Calculated properties

| compound | space group | theory | result |
|---|---|---|---|
| hexagonal AlB4Li | P6/mmm, No. 191 | r²SCAN | cell volume V 51.84 Å³; number of atoms in the cell 6 |
| Y3GeS2 | P-3m1 | r²SCAN+D3(BJ)-ATM+SOC | cell volume V (6 atoms) 135.3 Å³ |
| cubic Al4Au3 | I-43d, No. 220 | PBE | unit cell volume (28 atoms) 488.3 Å³ |
| hexagonal As2Fe3PTi3 | P-6, No. 174 | MACE-MPA-0 (machine-learned potential) | unit cell volume 117.6 Å³; number of atoms in the cell 9 |
| orthorhombic Au2V | Cmcm, No. 63 | LAK | cell volume (Z = 4) 216.2 Å³ |
| trigonal Br6CsLiTe | P312, No. 149 | LDA | volume of the conventional unit cell (Z = 1) 318.8 Å³ |
| monoclinic BiIn2SbSe4 | P2/m, No. 10 | HSE06 | conventional cell volume (Z = 1) 222.9 Å³ |
| orthorhombic Bi2SnTe4 | Cmme, No. 67 | PBE | unit cell volume (Z = 4) 1010 Å³; volume per atom 36.06 Å³ |
| AuPd3 | Cmmm | r²SCAN | unit-cell volume 124.5 Å³; number of formula units Z 2; volume per atom 15.57 Å³ |
| rhombohedral InO3P | R32, No. 155 | PBE | volume of the conventional unit cell (hexagonal axes, Z = 6) 370.1 Å³ |
| Ge2Sn7C | R3m | HSE06 | unit-cell volume (hexagonal axes, 30 atoms) 858.6 Å³ |
| Sc3Ir3BeSi2 | P-62m | r²SCAN | cell volume (Z = 1) 134.9 Å³ |
| TiVCo2Si2 | Pmn21 | r²SCAN | cell volume V (12 atoms) 147.0 Å³ |
| Ti3InO | Pm-3m | PBE | volume of the conventional unit cell (5 atoms) 74.60 Å³ |
| triclinic monocalcium phosphate | P-1, No. 2 | r²SCAN | volume of the unit cell (30 atoms) 300.0 Å³ |
| hexagonal Al2MnSi | P6_3/mmc, No. 194 | r²SCAN | unit cell volume 109.2 Å³; number of formula units Z 2 |
| cubic Ga4Se3SnTe | Pa-3, No. 205 | r²SCAN+rVV10 | conventional cell volume (72 atoms) 1915 Å³ |
| monoclinic GePSbZn | Cc, No. 9 | PET-OMat-S (machine-learned potential) | volume of the unit cell (Z = 4) 393.7 Å³; volume per atom 24.61 Å³ |
| orthorhombic PbS4Se2Sn5 | Amm2, No. 38 | r²SCAN+rVV10 | unit cell volume (24 atoms) 616.3 Å³; volume per atom 25.68 Å³ |
| tetragonal HfN2Ta | P4/mmm, No. 123 | LDA | unit cell volume (Z = 1) 42.64 Å³; volume per atom 10.66 Å³ |
| tetragonal Br5ClCs2Po | I4mm, No. 107 | PBEsol | unit cell volume (Z = 2) 648.7 Å³ |
| orthorhombic CGe3Si2 | Imm2, No. 44 | PBEsol | unit cell volume 213.2 Å³; number of atoms in the cell 12; volume per atom 17.77 Å³ |
| rhombohedral Ca3CuNi4O15Sr3 | R3, No. 146 | r²SCAN | conventional cell volume (hexagonal axes) 923.5 Å³; number of atoms in the cell 78 |
| cubic BaHf2O6Sr | Fm-3m, No. 225 | PBE | cell volume V (40 atoms) 582.6 Å³; volume per atom 14.57 Å³ |
| rhombohedral BrHLu | R-3m, No. 166 | rVV10 | volume of the conventional unit cell (hexagonal axes) 342.6 Å³; number of atoms in the cell 18 |
| CdZn2S3 | I-4m2 | Stillinger-Weber (force field) | conventional cell volume 256.2 Å³; number of formula units Z 2 |
| monoclinic Ge2Pd3PtSn2 | Pm, No. 6 | PBEsol | unit cell volume 139.8 Å³; number of formula units Z 1 |
| fluorite calcium fluoride | - | SCAN | unit cell volume (Z = 4) 159.2 Å³ |
| rhombohedral AgAl9Cu2Ti3 | R3, No. 146 | PBEsol | unit cell volume (hexagonal axes, 45 atoms) 754.7 Å³ |
| monoclinic mercurous molybdate | P2_1/c, No. 14 | HSE06 | cell volume V (28 atoms) 550.8 Å³ |
| C5H5CoN7O2 | P21/c | r²SCAN+rVV10 | unit-cell volume 805.6 Å³; number of formula units Z 4 |
| orthorhombic Mo5Ta | Cmmm, No. 65 | optB88-vdW | unit cell volume (Z = 2) 195.1 Å³ |